Q: What does r2SCAN meta-GGA give for Pd8GeBi2 (space group Immm)?
A: The average Bader charge of Pd is -0.21 e, the average Bader charge of Ge is 0.57 e and the average Bader charge of Bi is 0.57 e.

Q: What does r2SCAN meta-GGA give for Cu2HfGe (space group Cmcm)?
A: The average Bader charge of Cu is -0.44 e, the average Bader charge of Hf is 1.65 e and the average Bader charge of Ge is -0.78 e.

Q: What does r2SCAN meta-GGA give for TmNiGe (space group Pnma)?
A: The average Bader charge of Tm is 1.59 e, the average Bader charge of Ni is -0.68 e and the average Bader charge of Ge is -0.91 e.

Task: estimate the r2SCAN meta-GGA result for Li2ThP2 (space group P-3m1).
Answer: average Bader charge of Li 0.87 e, average Bader charge of Th 2.09 e and average Bader charge of P -1.91 e

Task: estimate the r2SCAN meta-GGA result for ZnGa4Sn (space group P6/mmm).
Answer: average Bader charge of Zn 0.17 e, average Bader charge of Ga -0.10 e and average Bader charge of Sn 0.23 e

Task: estimate the r2SCAN meta-GGA result for Sr2Pd3Cu (space group R-3m).
Answer: average Bader charge of Sr 1.29 e, average Bader charge of Pd -0.79 e and average Bader charge of Cu -0.22 e

Q: What does r2SCAN meta-GGA give for MnPd2Cu2Au (space group Pmc21)?
A: The average Bader charge of Mn is 0.91 e, the average Bader charge of Pd is -0.35 e, the average Bader charge of Cu is 0.21 e and the average Bader charge of Au is -0.62 e.

Q: What does r2SCAN meta-GGA give for BaSr3Ca4 (space group Pmn2_1)?
A: The average Bader charge of Ba is 0.53 e, the average Bader charge of Sr is 0.64 e and the average Bader charge of Ca is -0.61 e.